[r2SCAN] WCrRhIr in Pmmm: modulus of rigidity (G) = 169 GPa, Young's modulus = 422 GPa, negative ratio of transverse to axial strain = 0.25, density = 15.8 g/cc, bulk modulus B = 283 GPa, elastic anisotropy index Aᵁ = 0.53
[PBEsol] ZnGdAsO (100) in P4/nmm, t_film = 7.9 Å: E_surf = 1.0 J/m^2